r²SCAN run on orthorhombic N₃Sr₂Ta [Cmcm] finished: energy above hull = 50 meV/atom, cohesive energy = 5.63 eV/atom, density = 6.82 g/cm³, formation energy with spin-orbit coupling = -1.305 eV/atom
r²SCAN run on cubic IrMgSn [F4̄3m] finished: mean Bader charge (Mg) = 1.58 e, mean Bader charge (Ir) = -2.02 e, mean Bader charge (Sn) = 0.44 e